HSE06 run on Ag2GaAlS4 (I-4), interstitial H finished: (+/-) charge transition level above the VBM = 1.99 eV, (+/-) charge transition level below the CBM = 0.72 eV